[DD-RSH-CAM] trigonal yttrium oxyfluoride, substitutional nitrogen impurity at the oxygen site (N_O): transition level above valence band (0/-1) = 3.93 eV, transition level below conduction band (0/-1) = 4.61 eV
[HSE06] CuMg2AlSe4 (I-42m, No. 121), selenium vacancy (V_Se): transition level above valence band (+2/0) = 1.05 eV, transition level below conduction band (+2/0) = 1.67 eV, transition level above valence band (0/-1) = 2.57 eV, transition level below conduction band (0/-1) = 0.15 eV
[HSE06] scandium(III) selenide (Sc2Se3) (Fddd, No. 70), hydrogen at an interstitial site (H_i): transition level above valence band (+1/-1) = 1.30 eV, transition level below conduction band (+1/-1) = 0.16 eV
[HSE06] K8At5Br3 (R-3m, No. 166), substitutional strontium impurity at the potassium site (Sr_K), 6c site (0, 0, 0.26): transition level above valence band (+1/0) = 3.85 eV, transition level below conduction band (+1/0) = 0.16 eV
[HSE06] Mg3HgO4 (Cmmm), Ni on Mg's site: transition level above valence band (+2/+1) = 0.29 eV, transition level below conduction band (+2/+1) = 1.86 eV, transition level above valence band (+1/0) = 0.68 eV, transition level below conduction band (+1/0) = 1.47 eV
[HSE06] Mg2CdZnSe4 (I-42m), Cd vacancy (remark: further charges may be stable): transition level above valence band (+2/0) = 0.82 eV, transition level below conduction band (+2/0) = 1.90 eV, transition level above valence band (0/-1) = 1.04 eV, transition level below conduction band (0/-1) = 1.68 eV, transition level above valence band (-1/-2) = 1.21 eV, transition level below conduction band (-1/-2) = 1.51 eV
[r2SCAN+rVV10 with HSE06 band edges] InAsS3 (Cmc21, No. 36), substitutional fluorine impurity at the sulfur site (F_S), position 4a, x/a = 0, y/b = 0.41, z/c = 0.32: transition level above valence band (+1/-1) = 1.03 eV, transition level below conduction band (+1/-1) = 0.46 eV
[r2SCAN with HSE06 band edges] YAlTeO6 (P-31c, No. 163), substitutional antimony impurity at the tellurium site (Sb_Te) (remark: further charges may be stable): transition level above valence band (0/-1) = 1.57 eV, transition level below conduction band (0/-1) = 4.07 eV
[DD-RSH-CAM] LaAgOTe (P4/nmm, No. 129), oxygen vacancy (V_O) (remark: further charges may be stable): transition level above valence band (+2/+1) = 0.68 eV, transition level below conduction band (+2/+1) = 2.01 eV, transition level above valence band (+1/0) = 1.65 eV, transition level below conduction band (+1/0) = 1.04 eV
[DD-RSH-CAM] NdPS (Pnma), P vacancy (remark: 4f levels left out): transition level above valence band (+2/+1) = 0.11 eV, transition level below conduction band (+2/+1) = 0.67 eV, transition level above valence band (+1/0) = 0.34 eV, transition level below conduction band (+1/0) = 0.44 eV, transition level above valence band (0/-1) = 0.44 eV, transition level below conduction band (0/-1) = 0.34 eV
[DD-RSH-CAM] Bi3InSn2Se8 (C2/m, No. 12), selenium vacancy (V_Se), lattice site 4i, frac. coords [0.12, 0, 0.46] (remark: further charges may be stable): transition level above valence band (+2/+1) = 0.60 eV, transition level below conduction band (+2/+1) = 0.00 eV, transition level above valence band (+1/0) = 0.60 eV, transition level below conduction band (+1/0) = 0.00 eV
[r2SCAN+rVV10 with HSE06 band edges] wurtzite magnesium telluride, substitutional neodymium impurity at the magnesium site (Nd_Mg) (remark: further charges may be stable; 4f levels left out): transition level above valence band (+1/0) = 2.44 eV, transition level below conduction band (+1/0) = 0.94 eV
[HSE06] Hf2ON2 (P1, No. 1), hafnium self-interstitial (Hf_i): transition level above valence band (+4/+3) = 1.82 eV, transition level below conduction band (+4/+3) = 1.35 eV, transition level above valence band (+3/+2) = 2.18 eV, transition level below conduction band (+3/+2) = 0.99 eV, transition level above valence band (+2/+1) = 2.74 eV, transition level below conduction band (+2/+1) = 0.42 eV
[PBE0] quartz (silica) (P3221, No. 154), oxygen vacancy next to a substitutional carbon impurity at the oxygen site (V_O–C_O) (remark: C_O–v_O(0) has rearranged away from the named sites; C_O–v_O(-1) has rearranged away from the named sites): transition level above valence band (0/-1) = 4.78 eV
[PBE0] alpha-Al2O3 (R-3c), Hf on Al's site next to Mg on Al's site: transition level above valence band (+1/0) = 0.74 eV, transition level above valence band (0/-1) = 7.61 eV, transition level above valence band (-1/-2) = 8.09 eV
[r2SCAN+rVV10 with HSE06 band edges] Cd3ZnTe4 (I-42m), In on Cd's site, site 4d at 0 0.5 0.25: transition level above valence band (+1/0) = 1.70 eV, transition level below conduction band (+1/0) = 0.01 eV
[HSE06] CuScHfSe4 (Imma, No. 74), substitutional magnesium impurity at the copper site (Mg_Cu) (remark: further charges may be stable): transition level above valence band (+1/0) = 0.59 eV, transition level below conduction band (+1/0) = 0.00 eV
[r2SCAN with HSE06 band edges] potassium metaphosphate (KPO3) (P21/c, No. 14), substitutional carbon impurity at the oxygen site (C_O), reduced coordinates (0.16, 0.04, 0.14), position 4e: transition level above valence band (+2/0) = 2.16 eV, transition level below conduction band (+2/0) = 4.88 eV, transition level above valence band (0/-1) = 3.15 eV, transition level below conduction band (0/-1) = 3.89 eV, transition level above valence band (-1/-2) = 5.66 eV, transition level below conduction band (-1/-2) = 1.38 eV
[HSE06] calcium thiogallate (CaGa2S4) (Fddd, No. 70), substitutional fluorine impurity at the sulfur site (F_S), Wyckoff site 32h, x = 0.0, y = 0.34, z = 0.5: transition level above valence band (+1/-1) = 2.52 eV, transition level below conduction band (+1/-1) = 1.43 eV
[DD-RSH-CAM] Sr2ScSbO6 (P21/c), Sb vacancy (remark: further charges may be stable): transition level above valence band (+3/-1) = 2.87 eV, transition level below conduction band (+3/-1) = 4.46 eV
[HSE06] sodium silicide (NaSi) (C2/c, No. 15), substitutional gallium impurity at the silicon site (Ga_Si), on the 8f position with (x, y, z) = (0.06, 0.2, 0.69): transition level above valence band (+1/0) = 0.35 eV, transition level below conduction band (+1/0) = 1.33 eV, transition level above valence band (0/-1) = 0.69 eV, transition level below conduction band (0/-1) = 0.99 eV
[r2SCAN+rVV10 with HSE06 band edges] C4H2Cl2N4O2 (C2/c, No. 15), substitutional fluorine impurity at the oxygen site (F_O), on the 8f position with (x, y, z) = (0.02, 0.16, 0.08): transition level above valence band (+1/0) = 0.90 eV, transition level below conduction band (+1/0) = 2.60 eV, transition level above valence band (0/-1) = 2.18 eV, transition level below conduction band (0/-1) = 1.32 eV
[DD-RSH-CAM] Mg2GeS4 (Pnma), interstitial H (remark: further charges may be stable): transition level above valence band (+1/-1) = 2.77 eV, transition level below conduction band (+1/-1) = 1.49 eV
[HSE06] La40O60 glass, substitutional hydrogen impurity at the oxygen site (H_O), mean of the individual site values (remark: this method failed its lab check; a learned potential made the glass): transition level above valence band (+1/0) = 4.16 eV, transition level below conduction band (+1/0) = 0.56 eV